First-principles data

rhombohedral SrNiAuCd (#160) was studied in DFT (PBEsol), where its unit-cell volume (hexagonal axes, Z = 3) equals 273.3 Å³. Within DFT (PBEsol), Mn6FeInO2 (Fm-3m) is found to have a unit-cell volume of 480.1 Å³ and a number of formula units Z of 4. Within r2SCAN+U, monoclinic CaNi7Al16O32 (#8) is found to have a unit-cell volume of 1076 Å³ and a number of formula units Z of 2. Within r2SCAN meta-GGA, rhombohedral Pd3CuSn2Sb6 (#148) is found to have a unit-cell volume (hexagonal axes) of 832.0 Å³ and a number of atoms in the cell of 36. Within r2SCAN meta-GGA, triclinic Li4WO5 (#2) is found to have a unit-cell volume of 176.8 Å³, a number of atoms in the cell of 20 and a volume per atom of 8.840 Å³. La4TeSe3At4 (Cm) was studied in r2SCAN+D3(BJ), where its unit-cell volume (24 atoms) equals 963.0 Å³ and its volume per atom equals 40.12 Å³. MnFeIr4 (P4/mmm) was studied in r2SCAN meta-GGA, where its unit-cell volume (Z = 2) equals 163.9 Å³ and its volume per atom equals 13.66 Å³. VO2 (Pnma) was studied in DFT (PBE), where its unit-cell volume (Z = 4) equals 108.6 Å³ and its volume per atom equals 9.050 Å³. Gd12Ta3NbO28 (C2/m) was studied in r2SCAN meta-GGA, where its unit-cell volume equals 1190 Å³ and its number of atoms in the cell equals 88. Within r2SCAN meta-GGA, hexagonal Dy3Mn3Ga2Si (#189) is found to have a unit-cell volume of 179.4 Å³ and a number of atoms in the cell of 9. Within rVV10, trigonal TaSiCSn (#156) is found to have a unit-cell volume of 205.3 Å³ and a number of atoms in the cell of 12. Within r2SCAN meta-GGA, NaZnMnI5 (R3) is found to have a unit-cell volume (hexagonal axes) of 1197 Å³ and a number of formula units Z of 3. Within r2SCAN meta-GGA, orthorhombic Hf3Zr6N (#36) is found to have a unit-cell volume (40 atoms) of 845.6 Å³ and a volume per atom of 21.14 Å³. orthorhombic Ba3SnS (#62) was studied in r2SCAN+rVV10, where its unit-cell volume equals 827.2 Å³ and its number of formula units Z equals 4. monoclinic SrScS2Cl (#12) was studied in PET-MAD-S 1.6 (machine-learned potential), where its unit-cell volume (20 atoms) equals 527.6 Å³. full-Heusler Ba2AuSb was studied in optB86b-vdW, where its unit-cell volume equals 545.0 Å³ and its number of atoms in the cell equals 16. orthorhombic ordered TiSn0.5Si0.5O4 (#47) was studied in SevenNet-0 (machine-learned potential), where its unit-cell volume equals 127.4 Å³ and its number of atoms in the cell equals 12. Within r2SCAN meta-GGA, tetragonal SrCo2AsP (#107) is found to have a unit-cell volume (Z = 2) of 172.8 Å³ and a volume per atom of 17.28 Å³. Within MACE-MPA-0 (machine-learned potential), Si3GePb2 (F222) is found to have a unit-cell volume of 536.7 Å³, a number of formula units Z of 4 and a volume per atom of 22.36 Å³. Within r2SCAN meta-GGA, monoclinic Al2SiO5 (#12) is found to have a unit-cell volume of 145.9 Å³ and a number of formula units Z of 2. Within rev-vdW-DF2, hexagonal VSe2 (vanadium(IV) selenide) (#194) is found to have a unit-cell volume (Z = 4) of 236.0 Å³. Within r2SCAN meta-GGA, Ag2SbAlSe4 (Ama2) is found to have a unit-cell volume (32 atoms) of 885.5 Å³ and a volume per atom of 27.67 Å³. orthorhombic HfWNb2O8 (#47) was studied in MACE-MPA-0 (machine-learned potential) (remark: doubtful: it relaxed to a cell whose proportions differ from the given one's by over 8%), where its unit-cell volume (Z = 1) equals 150.8 Å³. tetragonal MnFeSi2 (#123) was studied in PET-OMat-S (machine-learned potential), where its unit-cell volume equals 42.97 Å³, its number of formula units Z equals 1 and its volume per atom equals 10.74 Å³. Within r2SCAN meta-GGA, L12 Cu3Ag (Pm-3m) is found to have a unit-cell volume (Z = 1) of 51.76 Å³. monoclinic InTaCl8 (#3) was studied in PBE+D3(BJ), where its unit-cell volume equals 275.6 Å³ and its number of formula units Z equals 1. Within r2SCAN meta-GGA, orthorhombic CdPd2(PO4)2 (#70) is found to have a unit-cell volume of 1251 Å³ and a number of atoms in the cell of 104. Within DFT (PBEsol), orthorhombic Au2Cu3NiSn2 (#38) is found to have a unit-cell volume (16 atoms) of 245.4 Å³. hexagonal SnGe3 (#186) was studied in DFT (PBE), where its unit-cell volume equals 217.1 Å³ and its number of formula units Z equals 2. tetragonal SrMn2N2 (#139) was studied in r2SCAN meta-GGA, where its unit-cell volume equals 134.5 Å³ and its number of formula units Z equals 2. Within r2SCAN meta-GGA, Ga4N2PAs (I-4) is found to have a unit-cell volume of 251.5 Å³, a number of formula units Z of 2 and a volume per atom of 15.72 Å³. monoclinic Ba6Se3Te2S (#12) was studied in r2SCAN meta-GGA, where its unit-cell volume (24 atoms) equals 925.2 Å³.